crystal  space group  method  result
Sn2Al4FeSc2  #139  HSE06 hybrid DFT  volume of the unit cell (18 atoms) 337.1 Å³
Al3Ir2RuSc3  #189  r2SCAN meta-GGA  unit-cell volume (9 atoms) 150.4 Å³
Al2Ga4PAs5  #156  GFN1-xTB (tight binding)  cell volume (12 atoms) 275.0 Å³
WCoB  Pnma  GGA-PBEsol  volume of the conventional unit cell 120.5 Å³; number of atoms in the cell 12
Cu4NiRh  #123  PET-OMat-S (machine-learned potential)  unit cell volume (Z = 1) 72.34 Å³
pure-silica chabazite (SiO2)  R-3m  r2SCAN meta-GGA  unit cell volume (hexagonal axes, 108 atoms) 2377 Å³
Zn5Ag2Pd  #139  r2SCAN meta-GGA  unit cell volume (Z = 2) 235.5 Å³
Co2Fe8Ge  #2  r2SCAN meta-GGA  unit cell volume (11 atoms) 128.7 Å³; volume per atom 11.70 Å³
Ga4In4As3P5  #38  GFN1-xTB (tight binding)  unit cell volume 774.0 Å³; number of formula units Z 2
Zn2MgCl6  #162  r2SCAN+rVV10  volume of the conventional unit cell 191.9 Å³; number of atoms in the cell 9; volume per atom 21.32 Å³
Zr3HfO8  #25  GGA-PBE  unit cell volume 138.1 Å³; number of formula units Z 1
Bi2Ba4S  #139  mBEEF  unit cell volume 633.3 Å³; number of atoms in the cell 14
Co7Ir  #225  r2SCAN meta-GGA  conventional cell volume 368.2 Å³; number of formula units Z 4
NbNO  #109  WC  volume of the unit cell 157.5 Å³; number of formula units Z 4; volume per atom 13.12 Å³
Ga2Ca2S5  #164  rVV10  conventional cell volume (Z = 1) 208.6 Å³; volume per atom 23.18 Å³
Ta  #139  DFT-LDA  cell volume 35.23 Å³; number of atoms in the cell 2
Al5In2As4P3  #160  HSE06 hybrid DFT  volume of the unit cell (hexagonal axes, 42 atoms) 977.4 Å³; volume per atom 23.27 Å³
BiLaO2Br2  #99  r2SCAN+D3(BJ)  volume of the conventional unit cell (6 atoms) 125.6 Å³; volume per atom 20.93 Å³
PdPt7Si4  I-42m  PET-OMat-S (machine-learned potential)  cell volume (24 atoms) 377.4 Å³
Sn2PbBaO6  #155  r2SCAN meta-GGA  unit cell volume (hexagonal axes) 415.8 Å³; number of atoms in the cell 30
CsSbF6  #148  PET-OMAD-S (machine-learned potential)  volume of the unit cell (hexagonal axes) 453.6 Å³; number of atoms in the cell 24
CdZn3Be2SeS3Te2  #1  GGA-PBEsol  cell volume V 255.4 Å³; number of formula units Z 1
Ba5Pd4S  P42/mmc  GGA-PBEsol  volume of the conventional unit cell 599.8 Å³; number of formula units Z 2
GaAl2Zr  #139  DFT-LDA  unit cell volume (8 atoms) 134.1 Å³
Sc3Si  #221  mBEEF  unit cell volume (Z = 1) 80.51 Å³; volume per atom 20.13 Å³
Ag7Cd4InGe4S16  P1  r2SCANh  unit cell volume 745.3 Å³; number of formula units Z 1; volume per atom 23.29 Å³
Zn3Sr3Si2Ge  #155  HSE06 hybrid DFT  volume of the unit cell (hexagonal axes, 27 atoms) 663.7 Å³
L12 Ni3Pt  -  PET-OMat-S (machine-learned potential)  cell volume V (4 atoms) 48.44 Å³
RbIBr6  #2  GGA-PBEsol  cell volume 297.3 Å³; number of formula units Z 1
TiSi2-type TiGe2  -  PET-OMAD-S (machine-learned potential)  cell volume V 371.6 Å³; number of atoms in the cell 24
SnCr6P  #200  r2SCAN+rVV10  unit cell volume 98.27 Å³; number of formula units Z 1
HfCu4O4  #2  r2SCAN meta-GGA  conventional cell volume 661.5 Å³; number of formula units Z 6; volume per atom 12.25 Å³